LiSbS2 (space group Fdd2) by rev-vdW-DF2 -> ΔEf -0.7 eV atom⁻¹